Calculated properties

- HfTiAu4 in P4/mmm: r2SCAN (remark: metallic, and in good metals electrons carry most of the heat) ratio of bulk modulus to shear modulus 3.51, longitudinal wave speed c_L 3.75 km s⁻¹, transverse wave speed c_T 1.70 km s⁻¹, average sound speed v_avg 1.92 km s⁻¹, Debye temperature 220 K, κ_L,min 0.59 W m⁻¹ K⁻¹
- Pr10C4Br15 in P-1: r2SCAN+rVV10 elastic modulus c45 -3.9 GPa, elastic modulus c46 1.6 GPa, elastic modulus c56 -3.0 GPa
- Ba2ZrTiO6 in Fm-3m: r2SCAN barium phonon band centre 110 cm^-1, zirconium phonon band centre 221 cm^-1, titanium phonon band centre 288 cm^-1, oxygen phonon band centre 370 cm^-1
- RbNa2AuO2 in Pnnm: r2SCAN Rb a-axis RMS displacement at 298 K 0.130 Å, root-mean-square displacement of rubidium atoms along b at 298 K 0.198 Å, rms vibrational amplitude of rubidium in the c direction at 298 K 0.123 Å, Na a-axis RMS displacement at 298 K 0.142 Å, root-mean-square displacement of sodium atoms along b at 298 K 0.146 Å, rms vibrational amplitude of sodium in the c direction at 298 K 0.123 Å
- MnPt6Cu in Fm-3m: r2SCAN optical dielectric constant (real part, 633 nm) -10, imaginary part of the dielectric constant at a wavelength of 633 nm 22
- Cu3Ge5P6 in I-43m: r2SCAN ρ_calc 4.92 g/cc, decomposition energy (negative if stable) 93 meV/atom, cohesive energy 3.70 eV per atom
- CuInTe2 in I-42d: Boltzmann equation in r2SCAN+rVV10 proportion of κ_L due to wave-like phonon tunnelling at 300 K (Boltzmann equation, r2SCAN) 2.00 %, κ_L anisotropy (max/min) at 300 K from the r²SCAN phonon BTE 1.02, smallest principal value of the lattice thermal conductivity tensor at 300 K from the Boltzmann transport equation with r²SCAN 8.02 W m⁻¹ K⁻¹, average frequency-normalised phonon linewidth at 300 K (Boltzmann transport, r2SCAN) 1.40 %, isotropically averaged lattice contribution to the thermal conductivity at 300 K (vdW-corrected r2SCAN) 8.13 W m⁻¹ K⁻¹ [measured: thermal conductivity 4.9 W/(m K) (chalcopyrite, 300 K)]
- TiBiH(001) surface in P4/nmm: r2SCAN+D4 work function φ 4.2 eV
- BaGeSe3 in C2/m: r2SCAN+rVV10 Ge quadrupolar coupling magnitude 27.1 MHz, highest NQR transition frequency for Ge 4.17 MHz
- garnet-type Ca3Fe2Ge3O12: r2SCAN+U maximum spin moment within an atomic sphere 4.06 μ_B, min E(other magnetic orders) − min E(altermagnetic orders) -0.4 meV per magnetic atom
- In4C3 in R-3m: r2SCAN cell volume per atom 17 Å³/atom
- In4As3P in Pmm2: r2SCAN+rVV10 first-neighbor distance r(In–P) 2.56 Å, first-neighbor distance r(In–As) 2.62 Å
- HfTiSe2Te2 in Pm, +0.5% equibiaxial strain in (100): HSE06+D3(BJ) cell volume per atom 24 Å³/atom
- YAgCdF6 in P-6: r2SCAN heat of formation -3.1 eV per atom
- Y3ScO6 in Cmc2_1, conduction-band electrons: HSE06 with spin–orbit coupling Seebeck coefficient at 600 K and a carrier concentration of 1e+18 cm⁻³ -736 μV K⁻¹, Seebeck coefficient at 600 K and a carrier concentration of 1e+19 cm⁻³ -538 μV K⁻¹, Seebeck coefficient at 600 K and a carrier concentration of 1e+20 cm⁻³ -340 μV K⁻¹, Seebeck coefficient at 600 K and a carrier concentration of 1e+21 cm⁻³ -142 μV K⁻¹
- BaAl2ZrO6 in P4/mmm: rigid-ion Morse (force field) cell volume per atom 11 Å³/atom
- NaHf2O3(BO3) in P2_1/c: r2SCAN net spin moment 0.0 μB/atom
- quadruple perovskite SrCu3Fe4O12 in Im-3: r2SCAN magnetic moment on the copper atom -0.50 μ_B, magnetic moment on the iron atom 3.16 μ_B, magnetic moment on the oxygen atom 0.07 μ_B
- α-Mg2C3, 600 K: r2SCAN third- to second-order force ratio F_3/F_2 in percent at classical thermal displacements 21, 4ph percentage of the scattering rate of heat-carrying modes 13, percentage contribution of tunneling to thermal conductivity 3
- CuInAl4S8 in R3m: r2SCAN (remark: signs depend on the cell's orientation) piezoelectric coefficient d15 -0.6 pC/N, piezoelectric coefficient d22 0.5 pC/N, piezoelectric coefficient d31 -0.1 pC/N, piezoelectric coefficient d33 0.7 pC/N
- CaYPt2Ga in Imm2: PBEsol K_0 106 GPa
- GdCuAl3(103) surface in I4mm: r2SCAN surface energy σ 1.5 J m⁻²
- Rb2Hg2Bi in Immm: r2SCAN+rVV10 Bi quadrupolar coupling magnitude 510 MHz, highest NQR transition frequency for Bi 83.4 MHz
- junction between InP and In0.625Al0.3125Ga0.0625As, (001) orientation, at the in-plane lattice constant of InP: HSE06 with spin–orbit coupling CBO (second layer − the first layer) -0.037 eV, VBO (first layer − the second layer) -0.317 eV, calculated band gap of the first layer 1.384 eV, calculated band gap of the second layer 1.030 eV
- Ca2Au3Ga4Sn in P-4m2: r2SCAN reflectance dip wavelength 700 nm, reflectivity at the dip wavelength 53 %
- LiCuAl2Te4 in I-4: r2SCAN lowest ω_opt(Γ) (< 0 if imaginary) 57.14 cm^-1, relative permittivity ε_r (electronic contribution, averaged over directions) 7.030, polarization-averaged long-wavelength refractive index 2.651, birefringence n_∥ − n_⊥ relative to the optic axis -0.002
- SrAl4O7 in C2/c, at 600 K: r2SCAN 50% thermal conductivity accumulation frequency 74 cm^-1, 90% thermal conductivity accumulation frequency 387 cm^-1
- Tb2Ni12As7 in P-6: r2SCAN elastic modulus c11 243 GPa, elastic modulus c12 133 GPa, elastic modulus c13 114 GPa, elastic modulus c33 234 GPa, elastic modulus c44 48.4 GPa
- ThCoGa4 in Cmcm: r2SCAN density of states at the Fermi level 0.40 per eV per atom
- VNiSb2 in Pnma: r2SCAN per-atom electron population of the occupied V(3d) states 4.0, occupied V 3d band centre relative to E_F -1.59 eV, per-atom electron population of the occupied Ni(3d) states 9.0, occupied Ni 3d band centre relative to E_F -2.14 eV, per-atom electron population of the occupied Sb(5s) states 1.7, occupied Sb 5s band centre relative to E_F -9.94 eV
- Ti3NbPt12 in P4/mmm, Pt_Ti^{×} (site 1 of 2), simulation box of 32 atoms: r2SCAN electronic DOS in a window of about ±0.4 eV centered on the Fermi energy 0.562 states/eV per atom
- MoPt3Si4 in Pnma, (118) surface: r2SCAN work function φ 4.9 eV